Formula & Symmetry & Case & Method & Frequency below which phonons contribute 50% of κL [cm⁻¹] & Frequency below which phonons contribute 90% of κL [cm⁻¹] \\
\hline
MoErO₄Cl & C2/m, No. 12 & T = 300 K & r²SCAN & 48 & 218 \\